Simulation summary

GW (G₀W₀@r²SCAN) run on CsNbO8P2 in C2/m, No. 12 finished: calculated E_g = 5.40 eV